## BaPtGe<sub>3</sub> in I4mm, #107
r2SCAN results
plasma frequency: 4.7 eV
rms Fermi velocity √⟨v_F²⟩: 0.78 ×10⁶ m/s
sum of the spin-up and spin-down DOS at the Fermi energy: 0.30 per eV per atom
dimensionless electron–phonon coupling (EPC) strength λ: 0.40
electron–phonon transport coupling constant λ<sub>tr</sub>: 0.39
phonon energy at which the cumulative transport electron-phonon coupling reaches half its total: 16 meV

## Sc<sub>2</sub>MgGe<sub>2</sub> in P4/mbm, #127
r2SCAN results
ω<sub>p</sub> (E ∥ a): 2.5 eV
c-axis plasma frequency: 3.3 eV

## Tb<sub>2</sub>Ni<sub>2</sub>Al in Immm, #71
r2SCAN results
plasma frequency: 3.9 eV
rms Fermi velocity √⟨v_F²⟩: 0.44 ×10⁶ m/s
sum of the spin-up and spin-down DOS at the Fermi energy: 0.56 per eV per atom
dimensionless electron–phonon coupling (EPC) strength λ: 0.38
electron–phonon transport coupling constant λ<sub>tr</sub>: 0.39
phonon energy at which the cumulative transport electron-phonon coupling reaches half its total: 14 meV

## Ni<sub>2</sub>TiIn in Fm-3m, #225
r2SCAN results
plasma frequency: 3.9 eV
rms Fermi velocity √⟨v_F²⟩: 0.31 ×10⁶ m/s
sum of the spin-up and spin-down DOS at the Fermi energy: 0.86 per eV per atom
dimensionless electron–phonon coupling (EPC) strength λ: 0.66
electron–phonon transport coupling constant λ<sub>tr</sub>: 0.78
phonon energy at which the cumulative transport electron-phonon coupling reaches half its total: 8.2 meV

## LaPdTl in P-62m
r2SCAN results
plasma frequency: 3.3 eV
rms Fermi velocity √⟨v_F²⟩: 0.35 ×10⁶ m/s
logarithmic moment ω<sub>ln</sub> of the Eliashberg function: 8.4 meV
coupling-weighted RMS phonon energy: 9.9 meV
EPC constant λ × second moment of the phonon energy ⟨ω²⟩: 63 meV²
phonon energy at which the cumulative electron-phonon coupling λ(ω) reaches half its total: 9.0 meV

## Ti5Ge3C in P63/mcm
r2SCAN results
ω<sub>p</sub> (E ∥ a): 2.3 eV
c-axis plasma frequency: 3.2 eV

## Y<sub>3</sub>Pd<sub>4</sub> in R-3, #148
r2SCAN results
ω<sub>p</sub> (E ∥ a): 2.8 eV
c-axis plasma frequency: 3.1 eV

## TaW<sub>3</sub> in P2/m, #10
r2SCAN results
plasma frequency: 6.4 eV
rms Fermi velocity √⟨v_F²⟩: 0.88 ×10⁶ m/s
logarithmic moment ω<sub>ln</sub> of the Eliashberg function: 18 meV
coupling-weighted RMS phonon energy: 20 meV
EPC constant λ × second moment of the phonon energy ⟨ω²⟩: 65 meV²
phonon energy at which the cumulative electron-phonon coupling λ(ω) reaches half its total: 20 meV